Calculations on a neutral platinum vacancy in WPt9Al2 [P4/mmm, no. 123] (Wyckoff 2e, x = 0, y = 0.5, z = 0.5, platinum-rich growth conditions) with r2SCAN yield a formation energy of the unrelaxed defect of 1.73 eV and a Δμ_tot of 0.0 Bohr magnetons.
Calculations on BaMg3Ge2 [C2/m, no. 12] with HSE06 yield a theoretical band-gap energy of 0.00 eV.
Calculations on a neutral As vacancy (site 7 of 8) in Ga3AlAs4 [R3m] (48-atom cell, from the pure elements) with HSE06 (remark: doubtful: it includes the strain energy of another functional's geometry) yield an E_form of 3.82 eV.
Calculations on Zr3PdCu2 [P4/mmm, no. 123] with r2SCAN yield a net magnetization of 0.00 μ_B/atom.
With r2SCAN, we obtain for AlTi3S6 [C2/c, no. 15] a largest sphere-integrated spin magnetisation of 0.74 Bohr magnetons and an energy by which the best altermagnetic configuration is favored over the best non-altermagnetic one of -6.3 meV per magnetic atom.
With r2SCAN, we obtain for Ta4NiP [I422] an E_f of -0.62 eV atom⁻¹.
With r2SCAN, we obtain for Ca5Pd4Zn [P4/mmm, no. 123] a CIELAB lightness of 85, an a* (CIELAB colour) of 1, a CIELAB b* (+ yellow, − blue) of 12 and a CIE 1976 a,b chroma of 12.
With LDA, we obtain for LaNi2PO [Cmcm, no. 63] a V/N of 13.1 Å³/atom.
Calculations on cerium disulfide (CeS2) [P4/nmm, no. 129] with BEEF-vdW (remark: doubtful: the gap is so narrow that the bands may be crossed or inverted) yield a theoretical band-gap energy of 0.03 eV.
Calculations on a titanium vacancy in tausonite (strontium titanium oxide) with r²SCAN with HSE06 band edges (remark: The perfect crystal gains by a distortion that a defect or a carrier set off in another calculation, so it is probably unstable at 0 K, and these numbers are for the undistorted form) yield a (+/2+) level relative to the valence band maximum of 0.77 eV, a (+/2+) level's depth below the conduction band minimum of 2.57 eV, a (0/+) level relative to the valence band maximum of 1.06 eV, a (0/+) level's depth below the conduction band minimum of 2.28 eV, a (4-/0) level relative to the valence band maximum of 1.07 eV and a (4-/0) level's depth below the conduction band minimum of 2.27 eV.
Calculations on the (110) surface of Mg4MnTe4Se [I-4] (ending in half a plane of Mg over Te, from the bulk band edges) with HSE06 yield a CBM depth below vacuum of 3.13 eV.
Calculations on a neutral yttrium vacancy (11-fold site) in Y6NiSb2 [P-62m, no. 189] (simulation box of 27 atoms) with r2SCAN (remark: doubtful) yield a total spin magnetic moment of the cell of 11.02 Bohr magnetons.
Calculations on PbCd3Se3Te [Pmm2, no. 25] ((010) plane strained biaxially by +3%) with optPBE-vdW yield a theoretical minimum direct energy gap of 1.478 eV.
With r²SCAN+rVV10, we obtain for CuPd3O8 [C2/m, no. 12] a net magnetization of 0.00 μ_B/atom.
With HISS, we obtain for InGaAs2O8 [Immm, no. 71] a polycrystalline longitudinal sound velocity of 7.781 km s⁻¹, a shear sound speed (polycrystalline) of 4.298 km s⁻¹ and a Debye temperature from elastic constants of 661.4 K.
Calculations on a copper antisite on the silicon site in Tb3CuSiSe7 [P63, no. 173] (under the most favorable growth conditions for the defect) with r²SCAN with HSE06 band edges yield a formation energy in the -2 charge state with the Fermi level at the valence band maximum of 3.14 eV and a formation energy in the -3 charge state with the Fermi level at the valence band maximum of 4.48 eV.
Calculations on PtZnSi [Pnma, no. 62] with r2SCAN yield an unscreened Drude plasma energy of 4.44 eV, a smallest principal Drude plasma energy ħω_p of 3.74 eV, a lowest plasmon excitation energy of 18.05 eV, a Q_LSP (−ε′/ε″) at 633 nm of 0.05, a percentage of solar radiation absorbed by an opaque slab of 42 % and a luminous transmittance of a 10 nm thick film of 23 %.
With r2SCAN, we obtain for Ti2NiPd6 [Fmmm, no. 69] an occupation n_3d per Ti atom of 2.7, an EF-referenced center of mass of the occupied Ti 3d partial DOS of -2.94 eV, an occupation n_3d per Ni atom of 8.9, an EF-referenced center of mass of the occupied Ni 3d partial DOS of -1.77 eV, an occupation n_4d per Pd atom of 9.3 and an EF-referenced center of mass of the occupied Pd 4d partial DOS of -3.36 eV.
Calculations on Zr4C2NO [Imma, no. 74] with BEEF-vdW (remark: doubtful: it includes the strain energy of another functional's geometry) yield a total energy with respect to the Cmmm-ordered phase of -20.54 meV/atom.
With r2SCAN, we obtain for Ba2CaSi2O6 [R-3m, no. 166] an energy above the hull (EAH) of 108 meV/atom, a cohesive energy of 5.99 eV atom⁻¹ and a ρ of 4.28 g/cm^3.
With r²SCAN+U ΔSCF, scaled to measurement, we obtain for RbGdCdSe3 [Cmcm] a predicted lowest Ce³⁺ 4f → 5d excitation energy of 2.72 eV.
Calculations on CaZrAl4 [F-43m, no. 216] with r2SCAN yield an unscreened Drude plasma energy of 3.28 eV, a lowest plasmon excitation energy of 14.78 eV, a percentage of solar radiation absorbed by an opaque slab of 45 %, a luminous transmittance of a 10 nm thick film of 13 % and an interband ε2 averaged over 800–2500 nm of 26.
Calculations on defect chalcopyrite mercury gallium sulfide(101) with r2SCAN yield a γ_surf of 0.45 J/m2.
Calculations on cotunnite (lead dichloride) with r²SCAN + spin-orbit coupling yield a SOC-induced valence-band spin splitting of 0.00 meV, a valence-band spin-splitting coefficient α of 0.00 eV Å, a conduction-electron spin splitting of 0.00 meV and a conduction-band spin-splitting constant α of 0.00 eV Å.
Calculations on V3W3Al2 [Pmm2, no. 25] with r2SCAN yield an unsigned on-site spin magnetic moment (V, w/ SOC) of 0.16 Bohr magnetons and a total spin mag. moment incl. SO coupling of 0.61 μB per formula unit.
With rev-vdW-DF2, we obtain for Hf3SnS4Se2Te2 [Cm, no. 8] a density of states within about 0.4 eV of the Fermi energy of 0.220 states/eV per atom and a ΔE_mix vs. Pm Hf2S2SeTe and Pm Sn2S2SeTe of 19.82 meV/atom.
With r²SCAN+rVV10, we obtain for C32H28Co3N6O10 [P-1, no. 2] a hydrostatic pressure coefficient of the energy gap of -82.8 meV/GPa, a theoretical band gap volume deformation potential of 1.76 eV, a theoretical dE_g^dir/d ln V of 1.28 eV, a logarithmic derivative of the magnetic moment with respect to volume of -0.05 and a bulk modulus of elasticity of 21.2 GPa.
Calculations on Rb2TiF4Cl2 [C2/m, no. 12] with HSE06 yield a V/N of 22.4 Å³/atom.
With r²SCAN+rVV10, we obtain for Li2SrCdCl6 [C2/c, no. 15] an electron effective mass at 2° from [10−1] of 0.54 m_e, an effective electron mass in the b direction of 0.72 m_e and an electron effective mass at 25° from the normal to the ab plane of 0.74 m_e.
Calculations on KH3As4O12 [P1] with r2SCAN yield a ⟨V_Bader⟩(K) of 20.6 Å3, a ⟨V_Bader⟩(H) of 1.6 Å3, a ⟨V_Bader⟩(As) of 6.7 Å3 and a ⟨V_Bader⟩(O) of 15.6 Å3.
With HSE06, we obtain for TlInO2 [R-3m, no. 166] a theoretical smallest direct gap of 2.04 eV, a theoretical energy gap including spin-orbit interaction of 1.22 eV and a theoretical lowest direct energy gap with spin–orbit effects of 1.99 eV.
With PBEsol+D3(BJ), we obtain for Ba2Lu2O5 [Ima2] (+0.75% biaxial strain in the (100) plane) a theoretical band-gap energy of 2.28 eV.